Simulation summary

formula, space group, functional, result
tetragonal LaCoIrGe₂, "I4̄m2, #119", r2SCAN, ΔE_hull 26 meV atom⁻¹; energy of cohesion 5.40 eV atom⁻¹; total density of states (TDOS) at E_F 0.54 per eV per atom; bare linear specific-heat coefficient γ_b 6.35 mJ/(mol K²); density ρ 9.73 g/cm^3; E_form (SOC) -0.687 eV atom⁻¹
LaHfSe3, C2/m, r2SCAN+rVV10, ΔE_hull 87 meV atom⁻¹; energy of cohesion 5.65 eV atom⁻¹; total density of states (TDOS) at E_F 0.35 per eV per atom; bare linear specific-heat coefficient γ_b 4.10 mJ/(mol K²); density ρ 7.17 g/cm^3; E_form (SOC) -1.847 eV atom⁻¹
orthorhombic Ac₃NpN₄, "Pmn2₁, #31", r2SCAN, ΔE_hull 3 meV atom⁻¹; energy of cohesion 5.62 eV atom⁻¹; total density of states (TDOS) at E_F 0.13 per eV per atom; bare linear specific-heat coefficient γ_b 2.48 mJ/(mol K²); density ρ 8.70 g/cm^3; E_form (SOC) -1.358 eV atom⁻¹
CoNi3Rh, C2/c, r2SCAN, ΔE_hull 14 meV atom⁻¹; energy of cohesion 4.82 eV atom⁻¹; total density of states (TDOS) at E_F 0.95 per eV per atom; bare linear specific-heat coefficient γ_b 11.25 mJ/(mol K²); density ρ 9.88 g/cm^3
orthorhombic VRuPd, "Cmc2₁, #36", r2SCAN, ΔE_hull 78 meV atom⁻¹; energy of cohesion 5.24 eV atom⁻¹; total density of states (TDOS) at E_F 0.66 per eV per atom; bare linear specific-heat coefficient γ_b 4.71 mJ/(mol K²); density ρ 10.3 g/cm^3
Zr3NbZn2, Cmmm, r2SCAN, ΔE_hull 58 meV atom⁻¹; energy of cohesion 4.56 eV atom⁻¹; total density of states (TDOS) at E_F 0.99 per eV per atom; bare linear specific-heat coefficient γ_b 13.98 mJ/(mol K²); density ρ 7.20 g/cm^3
tetragonal Sr₂NiIr₃Si₄, "P4̄m2, #115", r2SCAN, ΔE_hull 99 meV atom⁻¹; energy of cohesion 5.59 eV atom⁻¹; total density of states (TDOS) at E_F 0.56 per eV per atom; bare linear specific-heat coefficient γ_b 13.1 mJ/(mol K²); density ρ 8.81 g/cm^3; E_form (SOC) -0.759 eV atom⁻¹
tetragonal La₂IrCu₃Sn₄, "P4̄m2, #115", r2SCAN, ΔE_hull 54 meV atom⁻¹; energy of cohesion 4.48 eV atom⁻¹; total density of states (TDOS) at E_F 0.47 per eV per atom; bare linear specific-heat coefficient γ_b 11.0 mJ/(mol K²); density ρ 8.70 g/cm^3; E_form (SOC) -0.507 eV atom⁻¹
rhombohedral Y₃Co₇B₂, "R3̄m, #166", r2SCAN, ΔE_hull 76 meV atom⁻¹; energy of cohesion 5.04 eV atom⁻¹; total density of states (TDOS) at E_F 0.34 per eV per atom; bare linear specific-heat coefficient γ_b 9.6 mJ/(mol K²); density ρ 7.34 g/cm^3
tetragonal Rh₂NiSb, "I4/mmm, #139", r2SCAN, ΔE_hull 23 meV atom⁻¹; energy of cohesion 4.78 eV atom⁻¹; total density of states (TDOS) at E_F 0.69 per eV per atom; bare linear specific-heat coefficient γ_b 6.48 mJ/(mol K²); density ρ 11.12 g/cm^3; E_form (SOC) -0.252 eV atom⁻¹
Y4Nb2Al3C3, C2/c, r2SCAN, ΔE_hull 77 meV atom⁻¹; energy of cohesion 5.77 eV atom⁻¹; total density of states (TDOS) at E_F 0.36 per eV per atom; bare linear specific-heat coefficient γ_b 10.1 mJ/(mol K²); density ρ 4.87 g/cm^3
Ca8Rh4B, Fd-3m, r2SCAN, ΔE_hull 46 meV atom⁻¹; energy of cohesion 3.79 eV atom⁻¹; total density of states (TDOS) at E_F 0.49 per eV per atom; bare linear specific-heat coefficient γ_b 15.1 mJ/(mol K²); density ρ 3.90 g/cm^3